{"compound": "TaPt₂S₃Te₃", "space_group": "Cm", "method": "rVV10", "conventional cell volume [Å³]": 428.9, "number of atoms in the cell": 18, "volume per atom [Å³]": 23.83}
{"compound": "RbAlP", "space_group": "C2/m", "method": "WC", "unit cell volume (12 atoms) [Å³]": 303.1}
{"compound": "La₄As₃N", "space_group": "Pm3̄m", "method": "MACE-MPA-0 (machine-learned potential)", "conventional cell volume (Z = 1) [Å³]": 218.2}
{"compound": "Y₂In₃N₅", "space_group": "I4/mmm", "method": "PBEsol", "unit cell volume (20 atoms) [Å³]": 266.3}
{"compound": "Mg₂Zn₂SnGeO₈", "space_group": "C2/m", "method": "PBEsol", "conventional cell volume [Å³]": 305.5, "number of atoms in the cell": 28, "volume per atom [Å³]": 10.91}
{"compound": "SbGa3P3As", "space_group": "R3m", "method": "OFR2", "unit cell volume (hexagonal axes, Z = 3) [Å³]": 545.0}
{"compound": "HfSc₂Au", "space_group": "P4/mmm", "method": "HISS", "conventional cell volume (Z = 1) [Å³]": 86.92}
{"compound": "TaSb", "space_group": "P2₁3", "method": "r2SCAN-L", "unit cell volume [Å³]": 160.1, "number of formula units Z": 4, "volume per atom [Å³]": 20.01}